| compound | space group | case | theory | remark | result |
|---|---|---|---|---|---|
| Sc2SiO5 | I41/amd | electrons | r2SCAN + SOC | - | thermopower at 600 K for a doping level of 1e+18 cm⁻³ -556 uV/K; thermopower at 600 K for a doping level of 1e+19 cm⁻³ -359 uV/K; thermopower at 600 K for a doping level of 1e+20 cm⁻³ -174 uV/K; thermopower at 600 K for a doping level of 1e+21 cm⁻³ -51 uV/K |
| Li2CoO3 | C2/m | - | r2SCAN+U | - | splitting between the top valence band and the next same-spin band 0.11 eV |
| triclinic Cs1 Hg2 O2 | P-1, No. 2 | - | SCAN | - | ΔH_f -0.73 eV/atom |
| orthorhombic Au1 Sn6 Sr2 | Amm2, No. 38 | - | r2SCAN | - | free-carrier plasma energy without interband screening 4.45 eV; smallest principal Drude plasma energy ħω_p 1.57 eV; lowest plasmon energy 12.42 eV; plasmonic figure of merit −ε′/ε″ at 633 nm 0.20; solar absorptance of an opaque sample 36 %; daylight transmittance of a 10 nm film 26 % |
| BaZrSi2O7 | P21/c | at 300 K | r2SCAN | - | lattice heat conductivity 3.2 W/(m·K); lattice thermal conductivity κ_l in the absence of isotopic disorder 3.2 W/(m·K); lattice thermal conductivity κ_L for 100 nm grains 2.2 W/(m·K); lattice thermal diffusivity 1.6 mm²/s; volumetric specific heat at constant volume 2.03 MJ/(m³ K); heat-capacity-weighted anharmonic linewidth (% of frequency) 1.5 |
| cubic ScPt3(100)/hexagonal LiO(10-10) junction, fit 3 | - | - | r2SCAN+rVV10 | this method failed a lab check: work of separation | work of separation 3.49 J/m^2 |
| orthorhombic Ag1 P1 S1 | Pnma, No. 62 | - | r2SCAN | - | electron Fröhlich coupling constant 0.507; electron-polaron binding energy E_b 10 meV; polaron-renormalized electron effective mass 0.53 m₀; hole Fröhlich parameter α_h 0.367; E_b (hole polaron) 7.3 meV; polaronic hole mass 0.38 m₀ |
| LaFe | Fmmm | - | r2SCAN+rVV10 | - | relative change in magnetic moment per unit volumetric strain, (dM/M)/(dV/V) 0.64; hydrostatic bulk modulus 23.2 GPa |